We ran DFT-r2SCAN on CsScS2 (P63/mmc) and found that its electron band mass is 0.57 mₑ.
We ran DFT-r2SCAN on LaCrPuO6 (P-31c) and found that its electron band mass is 34.00 mₑ.